First-principles data

PBEsol run on rocksalt NaBr (No. 225) finished: volume of the conventional unit cell (Z = 4) = 208.2 Å³
r2SCAN run on Li2MnF6 (P42/mnm) finished: volume of the conventional unit cell (18 atoms) = 181.6 Å³
r2SCAN+D3(BJ) run on monoclinic Zr3TiP2Te4 (No. 6) finished: volume of the unit cell = 242.6 Å³, number of formula units Z = 1
r2SCAN run on Ru2Al9 (P21/c) finished: unit cell volume = 356.0 Å³, number of formula units Z = 2, volume per atom = 16.18 Å³
PET-OMat-S (machine-learned potential) run on monoclinic CaV3O8 (No. 12) finished: cell volume (24 atoms) = 338.1 Å³
r2SCAN run on monoclinic SnWO4 (No. 14) finished: volume of the conventional unit cell = 350.9 Å³, number of formula units Z = 4, volume per atom = 14.62 Å³
SevenNet-l3i5 (machine-learned potential) run on CuZnAlSe3 (Cm) finished: unit cell volume (Z = 2) = 272.7 Å³, volume per atom = 22.73 Å³
MACE-MPA-0 (machine-learned potential) run on tetragonal TiNbO4 (No. 119) finished: unit-cell volume (12 atoms) = 150.1 Å³
r2SCAN+rVV10 run on monoclinic Li3YSc2Te6 (No. 12) finished: cell volume V = 639.6 Å³, number of formula units Z = 2
rigid-ion Morse (force field) run on monoclinic Si2GeO6 (No. 5) finished: cell volume (18 atoms) = 247.3 Å³
r2SCAN+rVV10 run on tetragonal Fr2Sr2Ta3O10 (No. 139) finished: conventional cell volume (34 atoms) = 527.7 Å³
LAK run on monoclinic KCu3S2 (No. 12) finished: cell volume = 448.1 Å³, number of formula units Z = 4, volume per atom = 18.67 Å³
PBE run on cubic ordered Ta0.25Nb0.75C (No. 221) finished: conventional cell volume = 90.00 Å³, number of atoms in the cell = 8, volume per atom = 11.25 Å³
r2SCAN run on tetragonal Bi2O2Se (No. 139) finished: unit cell volume = 186.6 Å³, number of formula units Z = 2, volume per atom = 18.66 Å³
PBEsol run on spinel MnRh2O4 finished: unit cell volume = 622.9 Å³, number of atoms in the cell = 56
PBEsol run on In3AlP2Sb2 (Amm2) finished: volume of the conventional unit cell (16 atoms) = 460.8 Å³
r2SCAN run on tetragonal Ni4Cu3 (No. 139) finished: unit cell volume = 152.6 Å³, number of formula units Z = 2, volume per atom = 10.90 Å³
r2SCAN+rVV10 run on hexagonal ZrF2 (No. 194) finished: unit cell volume = 81.78 Å³, number of formula units Z = 2, volume per atom = 13.63 Å³
PBE run on cubic NaBi2 (No. 227) finished: unit cell volume = 838.9 Å³, number of formula units Z = 8, volume per atom = 34.96 Å³
r2SCAN run on rhombohedral ZnCoCr3AlSe8 (No. 160) (remark: not the ground state) finished: unit cell volume (hexagonal axes) = 873.2 Å³, number of formula units Z = 3, volume per atom = 20.79 Å³
EAM (force field) run on orthorhombic AgAuAl (No. 38) finished: unit cell volume (Z = 8) = 416.7 Å³
r2SCAN+rVV10 run on Sr2CuGa (R3m) finished: unit-cell volume (hexagonal axes) = 392.5 Å³, number of atoms in the cell = 12, volume per atom = 32.71 Å³
MACE-MPA-0 (machine-learned potential) run on hexagonal YC6 (No. 194) finished: unit-cell volume = 156.8 Å³, number of formula units Z = 2
r2SCAN run on rhombohedral Sc5N4 (No. 166) finished: unit cell volume (hexagonal axes, Z = 3) = 349.1 Å³, volume per atom = 12.93 Å³